At the r2SCAN+rVV10 level, GeSb2S4 in No. 160 shows an energy relative to the I-4m2 structure of -50.50 meV/atom.